First-principles data

FeIBr5 (C2/c, monoclinic) by HSE06 => calculated band-gap energy 0.00 eV
Xe (xenon) (Fm-3m, cubic), at 8 GPa by r2SCAN+D3(BJ) => calculated minimum vertical band gap 7.645 eV; vs experiment: Xe (solid, Fm-3m) at ambient pressure: band gap 9.3 eV (55 K)
Y4ZnIn3 (P4/mmm) by r2SCAN => shear modulus G 34.9 GPa, Young's modulus E 88.5 GPa, ν 0.27, theoretical density 6.25 g cm⁻³, inverse volume compressibility 63.8 GPa, universal elastic anisotropy index 1.5
Ca(SeCN)2 (C2/c, monoclinic), gap: HSE06, wavelength: 589, thickness: 500 by r2SCAN with independent particles and HSE06's gap, at 589 nm => real part of the refractive index at 589 nm (provided the direct gap exceeds the photon energy) 2.10, birefringence at 589 nm (if below the direct band gap) 0.583